compound  space group  theory  result
LaYBi  Cmcm, No. 63  r²SCAN+rVV10  energy above hull 94 meV/atom; cohesive energy 4.48 eV/atom; states at Fermi level 0.58 per eV per atom; unenhanced Sommerfeld coefficient 4.08 mJ/(mol K²); density 7.75 g/cm³; formation energy with spin-orbit coupling -0.753 eV/atom
LiNi₄Al₃  P4/mmm, No. 123  r2SCAN meta-GGA  energy above hull 39 meV/atom; cohesive energy 4.36 eV/atom; states at Fermi level 0.40 per eV per atom; unenhanced Sommerfeld coefficient 7.60 mJ/(mol K²); density 5.82 g/cm³